Calculated properties

## Hf3ZrN in Cm
r²SCAN results
unit cell volume: 376.4 Å³
number of atoms in the cell: 20

## hexagonal ordered MoAs0.5P0.5 in P-6m2
r²SCAN results
unit cell volume (4 atoms): 60.99 Å³

## cubic SrCaSi in F-43m
LAK results
unit cell volume (Z = 4): 406.8 Å³

## hexagonal NaTaO2 in P63/mmc
HSE results
unit cell volume: 86.67 Å³
number of atoms in the cell: 8

## orthorhombic Y2SnGe2 in Cmmm
r²SCAN results
unit cell volume: 236.0 Å³
number of formula units Z: 2

## Sr2ScNbO6 in Pmm2
GGA-PBEsol results
unit cell volume: 132.0 Å³
number of atoms in the cell: 10

## Al5Bi2As2Sb in R3m
HSE results
unit cell volume (hexagonal axes, Z = 3): 829.3 Å³

## La7In in Fm-3m
GGA-PBEsol results
unit cell volume: 1020 Å³
number of formula units Z: 4